[r2SCAN+rVV10] I-42d SiO2(110) on Aea2 Si2CN4(100): interfacial work of separation = 1.01 J/m2, minimum interfacial distance = 1.62 angstrom, dipole potential step across the interface = 0.26 eV
[AMSET without the carriers' screening of phonons (r2SCAN's bands fitted to HSE06's, with spin-orbit coupling)] BiSb3Te6 (R3m): μe (AMSET, 600 K) = 110 cm²/(V s), peak n-type thermoelectric power factor S²σ at 600 K from AMSET = 20.8 μW/(cm K²), S (AMSET, ne = 10¹⁹ cm⁻³, T = 600 K) = -33 μV K⁻¹, zT_max (n-type, 600 K, assumed κ_lat) = 0.42, second-best-axis μn at 600 K computed with AMSET = 127 cm²/(V s), Fröhlich scattering rate for electrons in the pristine material at 600 K = 66.7 per ps
[MS2] Y2SSe2 (Immm) (remark: doubtful: it includes the strain energy of another functional's geometry): formation energy = -2.12 eV/atom
[HSE06] amorphous Ca10Mg10Si20O60 (at.%), Cu_Mg (remark: this method failed its lab check; a learned potential made the glass; HSE06 spreads holes too much in silica): σ[ε(+1/0)] over sites, level referenced to the VBM = 0.24 eV, σ[ε(0/-1)] over sites, level referenced to the VBM = 0.69 eV
[PBEsol] Cd3Ni2Co (P4/mmm), at the lattice parameters of CoNi2Ga3: theoretical band gap Eg = 0.00 eV
[r2SCAN] Mg3Ni2Si (Fd-3m): NN Ni–Si separation = 2.41 angstrom, NN Mg–Ni separation = 2.71 angstrom
[r2SCAN] Sn3Ni12As (P4/mmm): density of states at the Fermi energy including spin-orbit interaction = 0.34 per eV per atom
[r2SCAN+rVV10] Cu2HgSiSe3S (Pmn21): formation energy = -0.38 eV/atom
[r2SCAN] Ga14Fe3La2 (I4mm): volume = 18.1 Å³ per atom
[r2SCAN] TcRb2F6 (P-3m1): θCW = -4.6 K
[HSE06] KSr3BiO6 (R-3c): theoretical band gap Eg = 3.22 eV
[r2SCAN+rVV10] Mg4Te3Se (R3m): energy above the ground-state hull = 26 meV/atom, cohesive energy per atom = 3.30 eV/atom, density ρ = 3.69 g/cm3, ΔEf with SOC = -1.107 eV/atom
[HSE06] K2CuAs (Cmcm): theoretical direct gap Eg^dir = 2.02 eV, theoretical SOC-corrected band gap = 1.87 eV
[mTASK] AgC2N3 (Pnma) (remark: doubtful): me* = 0.77 m_e
[r2SCAN+rVV10 shifted to the HSE06 gap] C10H12CdN4O4 (P-1): refractive index n (λ → ∞) = 1.67, electronic part of the relative permittivity (εel) = 2.80, 589 nm refractive index = 1.70, static electronic birefringence = 0.256, birefringence at a wavelength of 589 nm = 0.282, Abbe's number = 33
[r2SCAN+rVV10] CrMg3N4 (P-43m): volume = 11.9 Å³ per atom
[r2SCAN+U+rVV10] VInRbCl6 (P-31c): electron DOS effective mass = 1.1 m_e, conduction-band effective DOS at 300 K = 2.8e+19 cm^-3, energy offset of the next same-spin conduction band = 0.03 eV, mdh* = 20 m_e, effective DOS Nv (T = 300 K) = 2.2e+21 cm^-3, separation of the two highest valence bands in the VBM spin channel = 0.00 eV
[PBEsol+D3(BJ)] Al3B2P4As (Cm), (010) face, 3.6 Å thick layer: theoretical smallest direct gap = 1.716 eV
[r2SCAN] InPd2Sr (P6_3/mmc): B0 = 50 GPa
[HSE06] strontianite (SrCO3) (Pnma): theoretical direct gap Eg^dir = 6.49 eV
[r2SCAN+U shifted to the HSE06 gap] Mn2CaF10 (C2): nc(589 nm) = 1.54, refractive index along the b axis at 589 nm = 1.62, refractive index at 589 nm normal to the bc plane = 1.65
[r2SCAN+rVV10] MgAg2SbSe4 (I-4), Sb-121 Mossbauer data: isomer shift at Sb nuclei (InSb standard) = -4.64 mm/s, electric quadrupole interaction parameter eQV_zz for antimony = 0.49 mm/s, EFG tensor eigenvalue Vzz for Sb = -1.12 ×10²¹ V/m², ηQ(Sb) = 0.00
[HSE12] In2Ca2S5, ultrathin sheet (remark: doubtful: the run may have ended in a false, metastable or unconverged electronic or spin state): EA = 4.20 eV
[r2SCAN+rVV10 with HSE06 band edges] orthorhombic Cs2S3(010)/monoclinic InTaO4(110) heterostructure: valence band lineup (film measured from the substrate) = 3.17 eV, conduction band lineup (film measured from the substrate) = 0.225 eV
[r2SCAN] SnMg2SiN4 (I-42m), +1% [001] uniaxial strain, lateral dimensions fixed: median optical transition energy = 7.599 eV, energy relative to the unstrained structure = 0.831 meV/atom, uniaxial stress σ (positive in tension) = 2.496 GPa
[r2SCAN] WMgO4 (Pbcn): one-dimensional r.m.s. amplitude of vibration of magnesium atoms at 0 K = 0.052 angstrom, one-dimensional r.m.s. amplitude of vibration of tungsten atoms at 0 K = 0.027 angstrom, one-dimensional r.m.s. amplitude of vibration of oxygen atoms at 0 K = 0.054 angstrom
[N12] Al2BAs3 (P3m1), -0.5% [0001] uniaxial strain: theoretical smallest direct gap = 0.481 eV
[OFR2] ZnMnIn2F6 (Fm-3m): maximum atom-resolved spin moment = 4.564 μB
[r2SCAN] YTa3C4 (Cmmm): resistivity–mean free path product along the worst axis = 14.0 ×10⁻¹⁶ Ω m²
[r2SCAN] Pd8ZnBi2 (C2/m): mean atoms-in-molecules (AIM) charge on Pd = -0.22 e, mean atoms-in-molecules (AIM) charge on Zn = 0.54 e, mean atoms-in-molecules (AIM) charge on Bi = 0.60 e
[LDA] Ti2Al3Ru3 (R-3m): DOS near EF (about ±0.4 eV) = 0.811 states/eV per atom
[PBEsol] SnZnSi2O7 (C2/c), Sn_i[0], supercell of 44 atoms: theoretical occupied-unoccupied gap = 1.411 eV